| compound | space group | theory | ΔEf [eV per atom] |
|---|---|---|---|
| lithium calcium orthophosphate | P6₃ | DFT-r2SCAN | -2.92 |
| Ba₃GeS₅ | Pnma | revPBE | -1.56 |